Calculated properties

When TlPt₅Ac₇ in Cmcm, No. 63 is calculated with r2SCAN, the net moment per formula unit is 0.00 μB.
We ran r2SCAN on SiSeS in I4₁/a, No. 88 and found that its net moment per formula unit is 0.00 μB.